Simulation summary

CdInNiPd (F-43m) by SOGGA11 => volume of the unit cell (16 atoms) 276.4 Å³
IrRh6In (P4/mmm) by r2SCAN+SOC => unit cell volume (8 atoms) 115.7 Å³